DFT results

Task: estimate the DFT (r2SCAN) result for KSi3AsS5 [P1].
Answer: unit cell volume (10 atoms) 234.1 Å³

Task: estimate the EAM (force field) result for Co3FePd3 [R3m, #160].
Answer: unit cell volume (hexagonal axes, Z = 3) 273.0 Å³ and volume per atom 13.00 Å³

Task: estimate the DFT-PBE result for FeO6RuSb2 [C2/m, #12].
Answer: unit cell volume 256.5 Å³, number of formula units Z 2 and volume per atom 12.83 Å³

Q: What does DFT (r2SCAN) give for CuSe [P63mc]?
A: The unit cell volume is 80.40 Å³ and the number of atoms in the cell is 4.

Q: What does PET-MAD-S 1.6 (machine-learned potential) give for CdZn3O4 [R3m]?
A: The unit cell volume (hexagonal axes, 24 atoms) is 306.6 Å³.

Q: What does Stillinger-Weber (force field) give for CdSSeTe2Zn3 [Amm2, #38]?
A: The unit cell volume is 417.3 Å³, the number of atoms in the cell is 16 and the volume per atom is 26.08 Å³.

Task: estimate the PET-MAD-S 1.6+D3(BJ) (machine-learned potential) result for wurtzite CdSe [P6_3mc, #186].
Answer: unit cell volume 113.4 Å³ and number of atoms in the cell 4

Q: What does DFT (r2SCAN) give for NaCu3Se2 [P-3m1]?
A: The unit cell volume is 135.3 Å³ and the number of formula units Z is 1.

Q: What does r²SCAN+SOC give for WVRh6 [P-6m2]?
A: The unit cell volume (Z = 1) is 110.0 Å³.

Task: estimate the DFT (r2SCAN) result for Au3CsK3 [P6_3/m, #176].
Answer: unit cell volume (14 atoms) 558.2 Å³

Task: estimate the r²SCAN+rVV10 result for Co2P [Fm-3m, #225].
Answer: unit cell volume 132.2 Å³ and number of formula units Z 4

Task: estimate the rev-vdW-DF2 result for I2Y [I4/mmm, #139].
Answer: unit cell volume 197.1 Å³, number of atoms in the cell 6 and volume per atom 32.85 Å³

Task: estimate the DFT-PBE result for MnPdNi2 [I4/mmm].
Answer: unit cell volume 101.9 Å³ and number of formula units Z 2

Q: What does DFT (r2SCAN) give for CaO3Rh [Cmcm, #63]?
A: The unit cell volume is 221.6 Å³, the number of atoms in the cell is 20 and the volume per atom is 11.08 Å³.

Task: estimate the MACE-MPA-0 (machine-learned potential) result for BaO6SrZr2 [I-42m, #121].
Answer: unit cell volume 298.2 Å³ and number of formula units Z 2

Q: What does DFT-PBEsol give for S2SeSn3 [P-3m1, #164]?
A: The unit cell volume is 146.6 Å³, the number of formula units Z is 1 and the volume per atom is 24.43 Å³.

Task: estimate the PET-OMat-S (machine-learned potential) result for Cd2SeTe [Pmn2_1, #31].
Answer: unit cell volume 263.9 Å³ and number of formula units Z 2

Q: What does DFT (r2SCAN) give for CaPd12Sn3 [P4/mmm, #123]?
A: The unit cell volume (Z = 1) is 260.8 Å³.

Q: What does rev-vdW-DF2 give for BP [P-6m2]?
A: The unit cell volume (Z = 2) is 63.79 Å³ and the volume per atom is 15.95 Å³.

Q: What does PET-OMat-S (machine-learned potential) give for Cu6InSn [P-6m2]?
A: The unit cell volume is 114.9 Å³ and the number of atoms in the cell is 8.

Q: What does hybrid DFT (HSE06) give for C5Si2TiW2 [R3m, #160]?
A: The unit cell volume (hexagonal axes, 30 atoms) is 353.2 Å³.

Q: What does DFT (r2SCAN) give for Al4As3InP2 [Cm, #8]?
A: The unit cell volume is 457.6 Å³ and the number of formula units Z is 2.

Task: estimate the rev-vdW-DF2 result for Ca5BiO5 [P4/mmm].
Answer: unit cell volume 173.2 Å³ and number of formula units Z 1

Q: What does PET-OMat-S (machine-learned potential) give for AlFe3 [Immm, #71]?
A: The unit cell volume (8 atoms) is 93.96 Å³.

Task: estimate the DFT-PBE result for B2Fe6NiY3 [P6_3/mmc, #194].
Answer: unit cell volume 328.3 Å³ and number of formula units Z 2

Q: What does DFT-PBE give for gray tin (Sn)?
A: The unit cell volume is 293.4 Å³ and the number of atoms in the cell is 8.

Task: estimate the PET-OMat-S (machine-learned potential) result for Ca2STe [R3m, #160].
Answer: unit cell volume (hexagonal axes) 336.6 Å³ and number of formula units Z 3

Task: estimate the DFT-PBEsol result for AgCo3Cu2 [Pm, #6].
Answer: unit cell volume (6 atoms) 71.11 Å³

Q: What does r²SCAN+D4 give for C2N2S3 [Pnma]?
A: The unit cell volume (28 atoms) is 532.0 Å³.

Task: estimate the PET-MAD-S 1.6+D3(BJ) (machine-learned potential) result for AsPSnZn [Cc, #9].
Answer: unit cell volume 376.4 Å³ and number of atoms in the cell 16

Task: estimate the DFT (r2SCAN) result for Mo9Al2Si [P42/mmc].
Answer: unit cell volume 358.6 Å³ and number of atoms in the cell 24

Q: What does r²SCAN+rVV10 give for CdMoO6P [P2_1/c, #14]?
A: The unit cell volume (36 atoms) is 451.1 Å³ and the volume per atom is 12.53 Å³.